Simulation summary

According to r²SCAN, HfCrIn5 (P4/mmm, tetragonal) has a slope of ln(magnetic moment) vs. ln(volume) of 0.78 and a bulk modulus under hydrostatic loading of 70.9 GPa. At the r2SCAN with spin–orbit coupling level, CaTiS3 (calcium titanium sulfide) (Pnma, orthorhombic) (remark: The undoped crystal's own electrons and holes change the coefficient by 10 μV/K or more up to 10¹⁸ per cm³ at 600 K and up to 10¹⁹ at 900 K, and the second set's often at heavier doping and lower temperature too. Those values, of which some even have their sign reversed, hang on the gap, and on giving electrons and holes the same relaxation time. r2SCAN usually makes a gap too narrow. HSE06 gives these bands a gap of 1.00 eV) shows an intrinsic Scc(300 K) of 110 μV K⁻¹, an intrinsic Scc(600 K) of 16 μV K⁻¹ and an intrinsic Scc(900 K) of -17 μV K⁻¹. At the r2SCAN+rVV10 and r2SCAN level, MgHgSn2P4 (I-4, tetragonal) shows a peak electromechanical coupling k² of the shear thickness mode of 0.4 %, a maximum e31,f of a clamped film of 0.15 C m⁻² and a highest figure of merit for piezoelectric energy harvesting of 0.2 GPa. At the HSE06 with spin–orbit coupling level, holes in Ge4TeSe3 (Pmn21) shows a maximum S²σ/τ at 300 K for abs(S) ≥ 100 μV/K of 21 ×10¹⁰ W/(m K² s). At the r2SCAN+rVV10 with HSE06 band edges level, Fm-3m RbBr(100) on Fd-3m C(100) shows a valence band offset Ev(RbBr) − Ev(C) of -0.51 eV and a conduction band offset Ec(RbBr) − Ec(C) of -0.45 eV. According to r2SCAN+rVV10, Rb2ReCl4F2 (C2/m) has a valence-band separation Ev1 − Ev2 within the VBM spin channel of 0.01 eV. According to r2SCAN+rVV10, Ni3Zn (Pm-3m, cubic) has a formation enthalpy of -0.11 eV atom⁻¹. At the r²SCAN level, IrGeP (Pmn21, orthorhombic) shows a first moment of the normalized iridium partial phonon density of states of 154 cm-1, a first moment of the normalized germanium partial phonon density of states of 202 cm-1 and a first moment of the normalized phosphorus partial phonon density of states of 360 cm-1.